crystal & space group & system & method & remark & result \\
\hline
Nb$_2$CoIrSi$_2$ & P-4m2, no. 115 & 2 + 2 superlattice & r²SCAN & - & ΔE$_f$ -0.72 eV per atom \\
InK$_{2}$RbCl$_{4}$ & P2/m, #10 & - & r2SCAN+rVV10 & - & calculated E$_g$ (direct) 3.76 eV \\
Pm-3m Sr3SnO(110) on Cmc21 Ge2ON2(110) & - & - & r2SCAN+rVV10 & this method failed a lab check: work of separation & interface separation energy 2.29 J/m2 \\
ZnPbP$_{14}$ & Pnma, no. 62 & - & r²SCAN & - & energy above the hull (EAH) 0.0 meV/atom; E$_{coh}$ per atom 3.34 eV per atom; theoretical density 3.42 g/cc; formation enthalpy with spin-orbit coupling -0.100 eV per atom \\
Gd$_2$(CN$_2$)NI & Cmmm, no. 65 & - & r²SCAN & - & spacing between the uppermost valence band and the next one of like spin 0.43 eV \\
orthorhombic MgB$_{12}$C$_2$ & - & at 600 K & r²SCAN & - & ω at 50% κ$_{ph}$ accumulation (100 nm grains) 285 cm⁻¹; ω at 90% κ$_{ph}$ accumulation (100 nm grains) 617 cm⁻¹ \\
Hf$_4$Ir$_7$Si$_6$ & Im-3m, no. 229 & - & r²SCAN & - & electric field gradient (EFG) V$_{zz}$ at hafnium nuclei 47.2 ×10²¹ V/m²; asymmetry parameter of the electric field gradient at Hf 0.00; Hf quadrupolar coupling magnitude 3846 MHz; highest nuclear quadrupole resonance frequency of hafnium 824 MHz; electric field gradient (EFG) V$_{zz}$ at silicon nuclei 0.73 ×10²¹ V/m²; asymmetry parameter of the electric field gradient at Si 0.00 \\
La$_3$NOS$_2$ (100) surface & C2/m, no. 12 & 7.8 Å film & r2SCAN+D3(BJ) & - & surface ionization potential 3.55 eV \\
TiGa$_3$ (001)/AgLaOS (001) stack & - & - & r2SCAN+rVV10 & this method failed a lab check: work of separation & interface separation energy 1.49 J/m2 \\
beta-Ga2O3 & C2/m & Al on Ga's site next to Sn on Ga's site & HSE06 & - & association energy (Fermi level at the host's own trapped hole's level, positive = bound) 0.01 eV; association energy (E$_F$ = E$_v$ + E$_g$/2, positive = bound) 0.01 eV; association energy (n-type limit, E$_F$ = E$_c$, positive = bound) 0.01 eV; association energy (neutral pair from neutral constituents, positive = bound) 0.01 eV \\
Sr$_2$CaTeO$_6$ & P2$_1$/c, no. 14 & - & r²SCAN & - & energy above the hull (EAH) 0.0 meV/atom; E$_{coh}$ per atom 5.12 eV per atom; theoretical density 5.23 g/cc; formation enthalpy with spin-orbit coupling -2.610 eV per atom \\
Tl$_2$ReO$_6$ & P4$_2$/mnm, no. 136 & - & r²SCAN & - & largest local moment 0.26 Bohr magnetons; μ$_{0M}$ 0.00 T; absolute value of the spin polarization at E$_F$ 0.00 %; energetic preference for ferromagnetism over the lowest-lying alternative ordering -29 meV per magnetic atom \\
Zr$_3$Co$_5$B$_2$ & P4/mbm, no. 127 & - & r²SCAN & - & magnetic moment 0.27 μ_B/atom \\
KNa$_2$Au$_3$P$_2$ & R-3m, no. 166 & +1.5% shear strain between [1-100] and [0001] & DSH & - & calculated minimum vertical band gap 1.495 eV \\
ScGa$_2$ & Cmcm, no. 63 & - & PET-OMAD-S (machine-learned potential) & - & lowest optical-branch frequency at the BZ center (negative for an imaginary mode) 62.64 cm⁻¹ \\
rhombohedral perovskite LaAlO$_3$ & - & complex of a La vacancy and a Si-on-Al substitution (V$_{La}$–Si$_{Al}$) & HSE06 & the host may rearrange around Si_Al–v_La(0) & association energy (Si$_{Al}^{+1}$ + V$_{La}^{-1}$ ⇌ (Si$_{Al}$-V$_{La}$)$^{0}$, positive = bound) 0.21 eV \\
SrMg$_{11}$Pd & C2/m, no. 12 & - & r²SCAN & - & plasma energy 4.77 eV; Fermi-surface rms average of v$_F$ 6.18 ×10⁵ m/s; ρ$_0$ × λ 14.7 ×10⁻¹⁶ Ω m²; minimum plasma energy ħω_p 4.57 eV; largest principal value of ω$_p$ 5.03 eV; best-axis ρλ 13.8 ×10⁻¹⁶ Ω m² \\
Rb$_3$KTl$_2$I$_6$ & C2/m, no. 12 & - & r2SCAN+rVV10 & - & E(VB) − E(VB−1) 0.00 eV \\
Na$_4$CaSi$_2$Se$_6$ & C2, no. 5 & - & r²SCAN & - & band gap pressure coefficient 32.7 meV/GPa; calculated change in band gap per unit volumetric strain -0.91 eV; calculated rate of change of the minimum vertical gap with the natural logarithm of volume -1.20 eV; bulk modulus 27.7 GPa \\
HgCd$_4$S$_5$ & I-4, no. 82 & - & HSE06 & - & ΔE$_f$ -0.67 eV per atom \\
Ba$_2$PdIn$_3$ & Cm, no. 8 & - & r²SCAN & - & bare conduction-electron plasma energy E$_p$ 2.62 eV; minimum unscreened plasma energy over polarizations 1.73 eV; lowest plasmon frequency 9.90 eV; negative of the ratio of the real to the imaginary part of the permittivity at 633 nm 0.18; solar absorptance of an opaque sample 43 %; visible light transmission (VLT) through a 10 nm film 32 % \\
NdScSi & I4/mmm, no. 139 & - & r²SCAN & - & bulk elastic modulus 72 GPa \\
HfW2O8 & P213 & - & r²SCAN & - & wavenumber ν̃ of the most intense IR line 756 cm⁻¹; highest infrared intensity among the vibrational modes 5601 km/mol; total infrared intensity 13150 km/mol; maximum polar LO phonon wavenumber 1038 cm⁻¹ \\
Sr$_2$Mg$_5$In$_5$ & Pmmm, no. 47 & - & r²SCAN & - & elastic shear modulus 19.4 GPa; Young's modulus 49.8 GPa; ν 0.28; theoretical density 4.41 g/cc; bulk modulus 37.6 GPa; universal anisotropic index 0.13 \\